DFT results

According to r²SCAN, NaCaP (No. 189) has a formation enthalpy of -0.97 eV/atom. At the r2SCAN+U+rVV10 level, beta-nickel(II) hydroxide shows a formation enthalpy of -1.16 eV/atom. Experimentally, it has a formation enthalpy of -530 kJ/mol. At the r²SCAN level, YZr2Ta3W4 (P4/mmm) shows a formation enthalpy of 0.02 eV/atom. According to HSEsol, NaAgSnSe2 (P21/m) has a formation enthalpy of -0.59 eV/atom.